DFT results

- Zn2Sn2As3N (C2): r2SCAN meta-GGA volume of the unit cell (Z = 2) 346.7 Å³, volume per atom 21.67 Å³
- CsLuTe3O8 (R-3): r2SCAN meta-GGA cell volume V (hexagonal axes) 1339 Å³, number of formula units Z 6
- ScZnInO4 (Imma): BEEF-vdW unit cell volume (Z = 4) 360.9 Å³
- molybdenum: optB88-vdW cell volume V 31.63 Å³, number of atoms in the cell 2, volume per atom 15.82 Å³
- Rb2PtC2 (P-3m1): DFT-LDA unit-cell volume 121.8 Å³, number of atoms in the cell 5, volume per atom 24.36 Å³
- AgSnSeF (P4/nmm): N12 volume of the conventional unit cell 150.7 Å³, number of atoms in the cell 8, volume per atom 18.83 Å³
- SnSrTi2O6 (P4mm): MACE-MPA-0 (machine-learned potential) (remark: doubtful: it relaxed to a cell whose proportions differ from the given one's by over 8%) volume of the conventional unit cell (Z = 1) 136.5 Å³, volume per atom 13.65 Å³
- CsCd4As3 (P4/mmm): r2SCAN+rVV10 unit-cell volume 218.2 Å³, number of formula units Z 1
- Tl2Cu2SnTe4 (Fmm2): r2SCAN meta-GGA cell volume V (36 atoms) 1051 Å³
- Ba2NiRuTe6 (P-1): r2SCAN meta-GGA volume of the conventional unit cell (80 atoms) 2578 Å³
- Y6Pd2Zn (Immm): r2SCAN meta-GGA volume of the conventional unit cell 940.7 Å³, number of atoms in the cell 36
- Cu3PS4 (Pmn21): DFT (PBEsol) unit cell volume 268.1 Å³, number of formula units Z 2